Calculated properties

crystal; symmetry; method; average volume per atom [Å^3/atom]
B5N3P2; Imm2, orthorhombic; DFT (PBEsol); 7.9